## Sr11Ir4O24 in I41/a
HSE06 results
calculated Eg (direct): 0.74 eV

## Sn2Cu4Hf3 in P-62m
r²SCAN results
Hf-site Vzz: -7.60 ×10²¹ V/m²
EFG asymmetry (Hf): 0.44
abs(CQ) for Hf: 620 MHz
Hf NQR frequency ν_NQR (highest line): 130 MHz
Sn-site Vzz: -7.23 ×10²¹ V/m²
EFG asymmetry (Sn): 0.00

## As2S3(010) [P21/c] contacted by AuSn(10-10) [P63/mmc]
r²SCAN+rVV10 with HSE06 band edges results
remark: this method failed a lab check: a barrier's change between two metals on one substrate
Schottky barrier Φn: 0.88 eV
Schottky barrier Φp: 1.83 eV

## Ta3MnCa4N8 in R-3m
r²SCAN results
magnetisation μ0M: 0.28 T
electron spin polarisation at εF: 41 %

## VHfO4 in I-4m2
r²SCAN results
atomic volume: 12.3 Å³/atom

## C10H8N6O4Tl2 in P21/c
HSE06 results
calculated Eg (direct): 3.34 eV
calculated band-gap energy (incl. SOC): 3.27 eV
calculated min. direct gap (incl. SOC): 3.34 eV

## Au4Pd15Mn in P4/mmm
r²SCAN results
calculated band-gap energy (incl. SOC): 0.00 eV

## L10 FeNi in P4/mmm
r²SCAN results
K0: 196 GPa

## La2Pd4Ge3Bi in P-4m2
r²SCAN results
real permittivity ε′ at 633 nm: -1.6
imaginary part of the relative permittivity at 633 nm: 12

## PdBaO3 in P63mc
PBEsol results
modulus of rigidity (Hill average): 28.21 GPa
Young's modulus E in the Hill approximation: 74.65 GPa
elastic stiffness c11: 120.6 GPa
elastic stiffness c12: 43.47 GPa
elastic stiffness c13: 28.70 GPa
elastic stiffness c33: 198.3 GPa

## Ag9Mg3Sr in C2/m
r²SCAN results
Sr-site Vzz: 1.30 ×10²¹ V/m²
EFG asymmetry (Sr): 0.94
abs(CQ) for Sr: 9.60 MHz
Sr NQR frequency ν_NQR (highest line): 1.48 MHz

## IrCa2 in C2/m
r²SCAN results
atomic volume: 25.9 Å³/atom